Computed values

Calculations on Cs3NaW2O8 (P-3m1) with PET-OMAD-S (machine-learned potential) yield a cell volume of 283.6 Å³ and a number of formula units Z of 1.

With rev-vdW-DF2, we obtain for Y2Sc4In2PN (I4/mmm) a cell volume V of 435.4 Å³ and a number of formula units Z of 2.

With PBE, we obtain for A15 Mo3Ge a unit cell volume (Z = 2) of 121.8 Å³.

With vdW-DF3-opt2, we obtain for BaPtO3 (barium platinate) (P6_3/mmc) a conventional cell volume of 151.8 Å³ and a number of formula units Z of 2.

Calculations on CsPt4InSn4 (P-6m2) with r2SCAN+rVV10 yield a conventional cell volume of 244.9 Å³ and a number of atoms in the cell of 10.

With r2SCAN+rVV10, we obtain for Sr3GeO5 (I4cm) a unit cell volume of 524.9 Å³ and a number of formula units Z of 4.

Calculations on TaIrSi (Pnma) with MS1 yield a cell volume of 174.2 Å³ and a number of formula units Z of 4.

Calculations on Sn3Si5 (Pm) with optB86b-vdW yield a unit cell volume of 202.8 Å³ and a number of formula units Z of 1.

Calculations on Sc3Zn2Ge (P-3m1) with PBEsol yield a unit cell volume (6 atoms) of 107.1 Å³ and a volume per atom of 17.85 Å³.

Calculations on YNiC2 (Amm2) with PBEsol yield a unit cell volume (8 atoms) of 94.48 Å³.

With r2SCAN+rVV10, we obtain for TlCa4O5 (I4/m) a conventional cell volume of 283.2 Å³ and a number of formula units Z of 2.

With r2SCAN, we obtain for Ba3Ni3As4 (P-62m) a volume of the unit cell of 260.5 Å³, a number of atoms in the cell of 10 and a volume per atom of 26.05 Å³.

With PBE, we obtain for Ni7Zn3Ga4 (R3) a conventional cell volume (hexagonal axes, 42 atoms) of 521.2 Å³.

With HSE06, we obtain for ordered KInAs0.75P0.25 (P1) a conventional cell volume (12 atoms) of 369.8 Å³.

Calculations on ordered Ta0.5Nb0.5C (P4/mmm) with PBEsol yield a unit cell volume (4 atoms) of 43.93 Å³.

With vdW-DF2, we obtain for Ba2Ta2O7 (Imma) a unit cell volume (Z = 4) of 695.9 Å³ and a volume per atom of 15.82 Å³.